Calculated properties

Compound; Symmetry; Functional; g(E_F) [per eV per atom]
NbVNiPt; Pmmm; DFT-r2SCAN; 0.70